WRh2Al [P4/mmm, #123] by PET-OMAD-S (machine-learned potential) => volume of the conventional unit cell 55.10 Å³, number of atoms in the cell 4
CuBTe2 [I-42d, #122] by r2SCAN+rVV10 => unit-cell volume (16 atoms) 342.7 Å³, volume per atom 21.42 Å³
rutile-type SiO2 by SevenNet-l3i5 (machine-learned potential) => volume of the unit cell (6 atoms) 48.25 Å³
ScFeC2 [Amm2, #38] by r2SCAN (remark: doubtful) => volume of the unit cell (8 atoms) 85.12 Å³, volume per atom 10.64 Å³